First-principles data

## FeSi-type CrGe
BEEF-vdW results
remark: doubtful
cell volume V (Z = 4): 108.6 Å³

## TaAu [P4/nmm]
r²SCAN results
cell volume V (4 atoms): 70.06 Å³

## NbZnI₄ [C2/m]
HSE06+D3(BJ) results
cell volume V: 351.8 Å³
number of formula units Z: 2

## YSeBr [Pmmn]
r²SCAN+rVV10 results
cell volume V: 183.8 Å³
number of formula units Z: 2
volume per atom: 30.63 Å³